Calculated properties

r²SCAN predicts that HfMg2Pd3 (space group Cmmm, No. 65) has an imaginary part of the dielectric constant due to interband transitions at 0.5 eV of 54, an imaginary part of the dielectric constant due to interband transitions at 0.75 eV of 32, an imaginary part of the dielectric constant due to interband transitions at 1 eV of 34, an imaginary part of the dielectric constant due to interband transitions at 1.25 eV of 25, an imaginary part of the dielectric constant due to interband transitions at 1.5 eV of 20 and an imaginary part of the dielectric constant due to interband transitions at 2 eV of 16.
r²SCAN gives the BiGaO4(120) surface (space group P2/c, No. 13) a γ_surf of 1.16 J m⁻².
r²SCAN gives Cu2S2SiTe2Zn (space group Fmm2, No. 42) an average second-order on-site IFC of Cu atoms of 65 N/m, an average second-order on-site IFC of Zn atoms of 77 N/m, an average second-order on-site IFC of Si atoms of 210 N/m, an average second-order on-site IFC of Te atoms of 150 N/m and an average second-order on-site IFC of S atoms of 138 N/m.
HSE gives Li2SrSiO4 (space group I-42m) a theoretical minimum direct band gap of 7.41 eV and a theoretical band-gap energy (incl. SOC) of 6.94 eV.